KCu₂NbS₄ (No. 40); r2SCAN + spin-orbit coupling; undoped electrical conductivity over relaxation time along the a axis at 900 K: 0.00014 ×10¹⁸ per Ω m s; conductivity-to-relaxation-time ratio (undoped, b direction, 900 K): 8.3e-06 ×10¹⁸ per Ω m s; intrinsic σ/τ along c at 900 K: 7.9e-05 ×10¹⁸ per Ω m s
Na₆VI₈ (No. 225); HSE06; largest absolute integrated magnetization in any V atomic sphere: 2.74 μB
BaAu₂SnSe₄ (No. 20), Mössbauer hyperfine parameters of 119Sn; r2SCAN+rVV10; Sn IS vs. CaSnO₃ or SnO₂: 1.79 mm/s; quadrupolar splitting for Sn: -0.11 mm/s; electric field gradient (EFG) Vzz at tin nuclei: 1.21 ×10²¹ V/m²; Sn quadrupolar asymmetry parameter ηQ: 0.96
SbRh₃ (No. 221); PBEsol; density of states within about 0.2 eV of the Fermi energy: 0.603 states/eV per atom; average Fermi velocity: 3.185 10⁵ m/s; Drude ħω_p (rms average over x, y and z): 3.564 eV; ρ0λ averaged over transport directions: 16.68 10⁻¹⁶ Ω m²
P21/c XeF4(11-1) on I41/amd ZrSiO4(110); r2SCAN+rVV10; work of separation W_sep: 0.990 J m⁻²; d_min (film–substrate): 1.97 Å; dipole-induced potential shift at the interface: -0.244 eV
Ag₁₂Te (No. 129); r2SCAN+rVV10; volumetric mass density: 9.84 g/cm^3; decomposition energy ΔEd (compound minus competing phases): 33 meV atom⁻¹; cohesive energy (E_coh): 3.10 eV atom⁻¹; N(EF): 0.32 per eV per atom
Sr3Fe2O5 (Immm); r2SCAN; minimum optical phonon frequency ω_min at the Γ point (imaginary modes negative): 87.25 cm-1
TiCrC₂ (No. 194); r2SCAN; bulk elastic modulus: 259 GPa
KYGe₂O₆ (No. 15); r2SCAN; mean atomic volume: 14.4 Å^3/atom
Ag₂Au₃Zn₂ (No. 71); r2SCAN; density of states at the Fermi energy: 0.27 per eV per atom
La₄Ag₃Sn (No. 139); r2SCAN; NN La–Ag separation: 3.28 Å; NN La–Sn separation: 3.36 Å
CoAlSi (F-43m); r2SCAN; mean atomic volume: 13.5 Å^3/atom